monoclinic Ag5Br2F3 (#12) was studied in SevenNet-l3i5 (machine-learned potential) (remark: doubtful: it relaxed to a cell whose proportions differ from the given one's by over 8%), where its cell volume (20 atoms) equals 385.1 Å³.
Within PET-OMAD-S (machine-learned potential), rhombohedral CHfNZr (#160) is found to have a cell volume (hexagonal axes, Z = 3) of 144.4 Å³ and a volume per atom of 12.03 Å³.
rhombohedral MoSe10Ta4 (#160) was studied in r2SCAN+rVV10, where its cell volume (hexagonal axes, 45 atoms) equals 982.5 Å³.
InGa4P3As2 (Cm) was studied in DFT (PBEsol), where its cell volume (20 atoms) equals 441.0 Å³.
Within r2SCAN meta-GGA, tetragonal HgTiV2W4 (#129) is found to have a cell volume of 252.8 Å³, a number of atoms in the cell of 16 and a volume per atom of 15.80 Å³.
Within PET-OMAD-S (machine-learned potential), rhombohedral GaO6Sc3 (#146) is found to have a cell volume (hexagonal axes, 30 atoms) of 331.8 Å³.
GaIn3As4 (P2/m) was studied in DFT (PBEsol), where its cell volume equals 175.1 Å³ and its number of atoms in the cell equals 8.
Within BLYP, trigonal AuPtSn2 (#164) is found to have a cell volume of 96.52 Å³, a number of atoms in the cell of 4 and a volume per atom of 24.13 Å³.
4H-tin disulfide was studied in PBEsol+D3(BJ), where its cell volume (6 atoms) equals 126.5 Å³.
orthorhombic ordered Cs0.5K0.5FeO2 (#17) was studied in r2SCAN meta-GGA, where its cell volume (16 atoms) equals 272.8 Å³.
monoclinic C3Mn4Y2Zn3 (#15) was studied in r2SCAN meta-GGA, where its cell volume (Z = 4) equals 658.1 Å³.
Within DFT-LDA, hexagonal IrSb (#194) is found to have a cell volume (Z = 2) of 75.21 Å³.
tetragonal HfO6Pb2Sn (#123) was studied in DFT (PBE), where its cell volume (10 atoms) equals 143.7 Å³ and its volume per atom equals 14.37 Å³.
Within r2SCAN meta-GGA, monoclinic ErO40Sc15Sr16 (#8) is found to have a cell volume of 2098 Å³ and a number of atoms in the cell of 144.
Within DFT (PBEsol), chalcopyrite copper gallium sulfide is found to have a cell volume (16 atoms) of 297.5 Å³.
Within r2SCAN meta-GGA, trigonal IST (In3SbTe2) (#164) is found to have a cell volume (6 atoms) of 176.4 Å³.